First-principles data

Nb4TaVC2N4 [Cm] was studied in r2SCAN, where its cell volume (24 atoms) equals 256.9 Å³. C14H16O4 [P-1] was studied in r2SCAN+rVV10, where its conventional cell volume (Z = 2) equals 582.8 Å³ and its volume per atom equals 8.570 Å³.